Compound, Symmetry, Method, Remark, Result
BaPdCm2O5, "P4/mbm, no. 127", r2SCAN meta-GGA, -, energy above hull 0.0 meV/atom; cohesive energy 5.89 eV/atom; density 10.23 g/cm³; net moment 0.00 μB per formula unit; formation energy with spin-orbit coupling -2.774 eV/atom
SnAl4S7, "Pc, no. 7", r2SCAN meta-GGA, -, energy above hull 0.0 meV/atom; cohesive energy 4.33 eV/atom; density 2.68 g/cm³; formation energy with spin-orbit coupling -1.133 eV/atom
PuLiK2Cl6, "P21/c, no. 14", r2SCAN+rVV10, -, energy above hull 42 meV/atom; cohesive energy 3.85 eV/atom; density 3.39 g/cm³; formation energy with spin-orbit coupling -2.339 eV/atom
Cu2TiF8, C2/m, r2SCAN+U, -, energy above hull 45 meV/atom; density 4.17 g/cm³
Sr3AlN3, P21/c, r2SCAN meta-GGA, -, energy above hull 14 meV/atom; cohesive energy 4.34 eV/atom; density 4.63 g/cm³
AcPmS3, "Pnma, no. 62", r2SCAN+rVV10, 4f levels left out, energy above hull 0.0 meV/atom; density 6.13 g/cm³; formation energy with spin-orbit coupling -2.481 eV/atom
CrAg5Cl8, "Cmmm, no. 65", r2SCAN+U, -, energy above hull 14 meV/atom; density 4.40 g/cm³
BePH3, C2, r2SCAN+rVV10, -, energy above hull 51 meV/atom; cohesive energy 2.99 eV/atom; density 1.11 g/cm³
Mn2Mg11O13, "Immm, no. 71", r2SCAN+U, -, energy above hull 13 meV/atom; density 3.90 g/cm³
CsK3Zn4Cl12, R32, r2SCAN+rVV10, -, energy above hull 125 meV/atom; cohesive energy 3.00 eV/atom; density 2.23 g/cm³
CrAgF4, "Pmna, no. 53", r2SCAN+U, -, energy above hull 31 meV/atom; density 4.96 g/cm³
K2LiAgTe2, Ibam, r2SCAN+rVV10, -, energy above hull 6 meV/atom; cohesive energy 2.94 eV/atom; density 4.20 g/cm³; formation energy with spin-orbit coupling -0.989 eV/atom
TlCu2TaS4, Ama2, r2SCAN meta-GGA, -, energy above hull 0.0 meV/atom; cohesive energy 4.47 eV/atom; density 5.65 g/cm³; formation energy with spin-orbit coupling -0.739 eV/atom
C17H14N2O4, "P-1, no. 2", r2SCAN+rVV10, -, energy above hull 243 meV/atom; cohesive energy 5.18 eV/atom; density 1.55 g/cm³
Bi5Ba8I, "I-4, no. 82", r2SCAN+rVV10, -, energy above hull 0.0 meV/atom; cohesive energy 3.63 eV/atom; density 6.31 g/cm³; formation energy with spin-orbit coupling -1.323 eV/atom
C20H14F4I2N4O2, "P-1, no. 2", r2SCAN+rVV10, -, energy above hull 325 meV/atom; cohesive energy 4.99 eV/atom; density 2.14 g/cm³; formation energy with spin-orbit coupling -0.243 eV/atom
Mg7Si8O24, "C2/m, no. 12", r2SCAN meta-GGA, -, energy above hull 50 meV/atom; cohesive energy 5.95 eV/atom; density 2.86 g/cm³
La3TeI7, P3m1, r2SCAN+rVV10, -, energy above hull 96 meV/atom; cohesive energy 4.00 eV/atom; density 4.70 g/cm³; formation energy with spin-orbit coupling -1.680 eV/atom
potassium tetrachlorochromate(II) (K2CrCl4), "P4/mmm, no. 123", r2SCAN+U+rVV10, -, energy above hull 30 meV/atom; density 2.24 g/cm³
MnMgTlCl6, "P-3, no. 147", r2SCAN+U+rVV10, -, energy above hull 47 meV/atom; density 3.60 g/cm³; formation energy with spin-orbit coupling -1.528 eV/atom
Al3Ca2O6F, "P-1, no. 2", r2SCAN meta-GGA, -, energy above hull 10 meV/atom; cohesive energy 6.17 eV/atom; density 3.05 g/cm³
C6H18Cl2N2O2Zn, P21, r2SCAN+rVV10, -, energy above hull 242 meV/atom; cohesive energy 3.81 eV/atom; density 1.58 g/cm³
Mg2Ba2P3, "C2/m, no. 12", r2SCAN+rVV10, -, energy above hull 11 meV/atom; cohesive energy 3.83 eV/atom; density 3.74 g/cm³
NiK2H6, "Fm-3m, no. 225", r2SCAN meta-GGA, -, energy above hull 0.0 meV/atom; cohesive energy 2.54 eV/atom; density 1.91 g/cm³
CuAg2NaCl6, "P1, no. 1", r2SCAN+U, -, energy above hull 36 meV/atom; density 3.71 g/cm³
BiTlRb2F6, "P21/c, no. 14", r2SCAN meta-GGA, -, energy above hull 36 meV/atom; cohesive energy 3.71 eV/atom; density 5.39 g/cm³; formation energy with spin-orbit coupling -2.524 eV/atom
AlHg2AgTe4, "I-42m, no. 121", r2SCAN+rVV10, -, energy above hull 2 meV/atom; cohesive energy 2.58 eV/atom; density 6.70 g/cm³; formation energy with spin-orbit coupling -0.281 eV/atom
Cs4La3PuTe8, R-3m, r2SCAN+rVV10, -, energy above hull 1 meV/atom; cohesive energy 4.16 eV/atom; density 5.42 g/cm³; formation energy with spin-orbit coupling -1.675 eV/atom
Cs3RuCl7, P4/mbm, r2SCAN+rVV10, -, energy above hull 35 meV/atom; cohesive energy 3.37 eV/atom; density 3.59 g/cm³
PbAgH2Cl8, "P-1, no. 2", r2SCAN+rVV10, -, energy above hull 46 meV/atom; cohesive energy 2.50 eV/atom; density 3.45 g/cm³; formation energy with spin-orbit coupling -0.691 eV/atom
C16H20S2, "C2221, no. 20", r2SCAN+rVV10, -, energy above hull 116 meV/atom; cohesive energy 4.69 eV/atom; density 1.42 g/cm³
GaInZnBr4, "P21/m, no. 11", r2SCAN+rVV10, -, energy above hull 63 meV/atom; cohesive energy 2.67 eV/atom; density 4.43 g/cm³